1. Al2FeGe (space group Cmcm, no. 63): r²SCAN V/N 13.9 A^3/atom